DFT results

VTaO₅ (P2₁/m) by r2SCAN meta-GGA => volume of the conventional unit cell 180.7 Å³, number of formula units Z 2
Mn₃P₂O₈ (P2₁/c) by r2SCAN+U => volume of the unit cell 314.1 Å³, number of atoms in the cell 26
Sc3GaO4 (R-3) by r2SCAN meta-GGA => unit-cell volume (hexagonal axes) 2778 Å³, number of formula units Z 27
GaN (Pm-3n) by HSE06 hybrid DFT => unit cell volume 167.2 Å³, number of formula units Z 6
Al₂LaSi₂ (P-3m1) by r2SCAN+D3(BJ) => volume of the unit cell 107.4 Å³, number of atoms in the cell 5
ZrSi₃C₄ (P3m1) by GFN1-xTB (tight binding) => unit cell volume (8 atoms) 101.1 Å³, volume per atom 12.63 Å³
Mo₃Ta (Pm-3n) by r2SCAN meta-GGA => cell volume (8 atoms) 131.8 Å³
Sc₃RbK₂Se₆ (Cm) by PET-MAD-S 1.6+D3(BJ) (machine-learned potential) => unit cell volume 630.1 Å³, number of atoms in the cell 24
Sc₂Se₃ (C2/m) by r2SCAN+rVV10 => volume of the unit cell (Z = 4) 475.4 Å³
InTaS3I (P-1) by r2SCAN+rVV10 => unit-cell volume 419.6 Å³, number of formula units Z 2, volume per atom 34.97 Å³
LaSi2TaO8 (I-4m2) by r2SCAN+D3(BJ)-ATM => volume of the conventional unit cell (Z = 2) 281.8 Å³, volume per atom 11.74 Å³
CoTiGe (Pnma) by r2SCAN+rVV10 => volume of the unit cell (Z = 4) 161.5 Å³
PaAgCsSe₃ (Cmcm) by r2SCAN+rVV10 => cell volume V (Z = 4) 730.6 Å³
C₁₀H₁₄N₈O₂ (P-1) by r2SCAN+rVV10 => cell volume (Z = 1) 284.9 Å³, volume per atom 8.380 Å³
ZnCdCl₄ (C2/m) by PET-MAD-S 1.6+D3(BJ) (machine-learned potential) => cell volume 274.3 Å³, number of formula units Z 2
CrSc₂C₃ (Pbam) by r2SCAN meta-GGA => unit cell volume (24 atoms) 267.1 Å³, volume per atom 11.13 Å³
ordered Ga₀.₆Al₀.₄As (R3m) by GFN1-xTB (tight binding) => unit cell volume (hexagonal axes) 692.0 Å³, number of atoms in the cell 30
Bi₂Se₅ (C2/m) by rVV10 => cell volume V (Z = 2) 418.5 Å³, volume per atom 29.89 Å³
Cu2HgSnTe4 (I-42m) by rev-vdW-DF2 => unit cell volume (Z = 2) 489.3 Å³
Ni₂Co₂N (Pmma) by r2SCAN meta-GGA => unit cell volume 100.4 Å³, number of atoms in the cell 10
Sr2CaMoO6 (I4/m) by DFT (PBEsol) => conventional cell volume (Z = 2) 272.1 Å³
Zr₃Br₂Cl₄ (P3m1) by r2SCAN+rVV10 => conventional cell volume (Z = 1) 208.3 Å³
Na2YScSe2S2 (P2/m) by DFT-LDA => volume of the unit cell 171.5 Å³, number of formula units Z 1, volume per atom 21.44 Å³
NiTa₄ (I4/m) by SevenNet-0 (machine-learned potential) (remark: doubtful: it relaxed to a cell whose proportions differ from the given one's by over 8%) => unit cell volume 169.1 Å³, number of formula units Z 2, volume per atom 16.91 Å³
Mo2CoS4 (C2/m) by MACE-MPA-0 (machine-learned potential) => volume of the conventional unit cell 214.2 Å³, number of formula units Z 2
NiRuPt₂Si₄ (Pm) by DFT (PBEsol) => conventional cell volume 110.4 Å³, number of atoms in the cell 8, volume per atom 13.80 Å³
Zn2MoO4(SO3) (P21) by HSE06 hybrid DFT => unit-cell volume (22 atoms) 351.6 Å³
Ti5Ta (P-62m) by r2SCAN meta-GGA => unit-cell volume (Z = 1) 104.9 Å³
GaNi₂Pu (P6₃/mmc) by r2SCAN meta-GGA => cell volume V 132.1 Å³, number of formula units Z 2
AlYLuMg (F-43m) by PET-OMAD-S (machine-learned potential) => unit-cell volume 374.1 Å³, number of atoms in the cell 16
ordered Ta₀.₈Nb₀.₂C (I4/m) by r2SCAN meta-GGA => volume of the unit cell 222.8 Å³, number of atoms in the cell 20
Ag2NiO2 (C2/m) by r2SCAN meta-GGA => volume of the conventional unit cell 124.8 Å³, number of formula units Z 2